{"formula": "Nd2ZnPtO6", "sg": "No. 14", "xc": "HSE06", "volume of the conventional unit cell [Å³]": 245.4, "number of formula units Z": 2, "volume per atom [Å³]": 12.27}
{"formula": "NbSe2", "sg": "Fmm2", "xc": "rVV10", "conventional cell volume [Å³]": 276.4, "number of formula units Z": 4, "volume per atom [Å³]": 23.03}
{"formula": "ordered NaBr0.5Cl0.5", "sg": "No. 123", "xc": "TPSS", "volume of the conventional unit cell [Å³]": 100.1, "number of atoms in the cell": 4}
{"formula": "zinc-blende ZnS", "xc": "PBEsol+D3(BJ)", "volume of the conventional unit cell [Å³]": 149.6, "number of atoms in the cell": 8}
{"formula": "Mg4Zn4SeTe7", "sg": "No. 25", "xc": "PBEsol", "unit cell volume [Å³]": 475.8, "number of formula units Z": 1, "volume per atom [Å³]": 29.74}
{"formula": "Cr5Ga", "sg": "No. 65", "xc": "r2SCAN", "cell volume V (Z = 2) [Å³]": 160.0, "volume per atom [Å³]": 13.33}
{"formula": "B2 TiCo", "sg": "Pm-3m", "xc": "r2SCAN", "unit cell volume [Å³]": 26.68, "number of formula units Z": 1}
{"formula": "CdInGa3", "sg": "No. 107", "xc": "r2SCAN", "unit-cell volume (10 atoms) [Å³]": 214.2}
{"formula": "ordered BeTe0.6Se0.4", "sg": "No. 5", "xc": "r2SCAN", "cell volume (20 atoms) [Å³]": 407.0}
{"formula": "Rb2Sr(TeO3)2", "sg": "No. 148", "xc": "PBEsol", "cell volume (hexagonal axes, 33 atoms) [Å³]": 665.3}
{"formula": "Ru3Co2Al5", "sg": "No. 166", "xc": "r2SCAN", "unit-cell volume (hexagonal axes) [Å³]": 376.0, "number of atoms in the cell": 30, "volume per atom [Å³]": 12.53}
{"formula": "V3Al", "sg": "Cmcm", "xc": "PBEsol", "cell volume V [Å³]": 215.2, "number of atoms in the cell": 16}
{"formula": "rosiaite-type PbSb2O6", "xc": "PBEsol", "unit-cell volume (Z = 1) [Å³]": 132.2}
{"formula": "WAs2", "sg": "No. 12", "xc": "r2SCAN", "cell volume [Å³]": 204.1, "number of atoms in the cell": 12, "volume per atom [Å³]": 17.01}
{"formula": "CuZnP2O7", "sg": "No. 2", "xc": "r2SCAN", "cell volume [Å³]": 237.8, "number of atoms in the cell": 22}
{"formula": "ZrW2SSe5", "sg": "No. 156", "xc": "rVV10", "cell volume [Å³]": 200.1, "number of atoms in the cell": 9}
{"formula": "PtHgSn", "sg": "No. 216", "xc": "PBEsol", "cell volume V (Z = 4) [Å³]": 263.2, "volume per atom [Å³]": 21.93}
{"formula": "Ta6W5Co", "sg": "No. 71", "xc": "EAM (force field)", "unit-cell volume [Å³]": 396.4, "number of formula units Z": 2}
{"formula": "VAu", "sg": "P4/mmm", "xc": "MACE-MPA-0 (machine-learned potential)", "volume of the conventional unit cell [Å³]": 31.59, "number of formula units Z": 1, "volume per atom [Å³]": 15.80}
{"formula": "SrPdCu", "sg": "No. 62", "xc": "r2SCAN", "cell volume V [Å³]": 253.2, "number of atoms in the cell": 12}
{"formula": "Sc3HfZn2", "sg": "No. 123", "xc": "r2SCAN", "unit cell volume [Å³]": 120.7, "number of formula units Z": 1}
{"formula": "BeMnWBr7", "sg": "No. 20", "xc": "r2SCAN+U+rVV10", "volume of the conventional unit cell [Å³]": 1182, "number of atoms in the cell": 40}
{"formula": "Pt2Co3Cu3", "sg": "No. 21", "xc": "PBEsol", "unit cell volume [Å³]": 193.0, "number of atoms in the cell": 16}
{"formula": "WHfS2Se2", "sg": "No. 187", "xc": "PBE+D3(BJ)", "unit cell volume (6 atoms) [Å³]": 122.8}
{"formula": "ZrAuGe2", "sg": "No. 123", "xc": "LDA", "unit cell volume [Å³]": 68.64, "number of formula units Z": 1}
{"formula": "VPO4·2H2O", "sg": "No. 14", "xc": "r2SCAN+U", "conventional cell volume [Å³]": 452.2, "number of atoms in the cell": 48}
{"formula": "rhombohedral AgBiSe2", "xc": "PBEsol", "volume of the conventional unit cell (hexagonal axes, Z = 3) [Å³]": 285.0}
{"formula": "Ca2Cu2SiGe", "sg": "No. 187", "xc": "HSE12+SOC", "remark": "doubtful: it relaxed to a cell whose proportions differ from the given one's by over 8%", "cell volume (6 atoms) [Å³]": 125.8}
{"formula": "SbAs7", "sg": "No. 1", "xc": "r2SCAN+rVV10", "unit cell volume [Å³]": 198.1, "number of formula units Z": 1}
{"formula": "Zr2Ta2CoIrSi4", "sg": "No. 21", "xc": "HSE12s", "remark": "doubtful", "volume of the unit cell [Å³]": 326.9, "number of atoms in the cell": 20, "volume per atom [Å³]": 16.34}
{"formula": "CsMgFeF6", "sg": "No. 74", "xc": "PBE+U", "unit-cell volume (Z = 4) [Å³]": 579.2, "volume per atom [Å³]": 16.09}
{"formula": "BaPb2O3", "sg": "No. 15", "xc": "AM05", "cell volume V [Å³]": 523.1, "number of atoms in the cell": 24}